the bands' velocities (r2SCAN, with PBEsol's spin-orbit correction) run on orthorhombic AuNSc3 [No. 74] finished: plasma energy in r2SCAN, with any correction for spin-orbit coupling = 2.58 eV